Computed values

* La2AlGe2 [C2/c]: r2SCAN average Bader volume of La 24.1 Å^3, average Bader volume of Al 18.4 Å^3, average Bader volume of Ge 28.1 Å^3
* BaNbF6 [C2/m]: r2SCAN average Bader volume of Ba 23.5 Å^3, average Bader volume of Nb 10.6 Å^3, average Bader volume of F 14.6 Å^3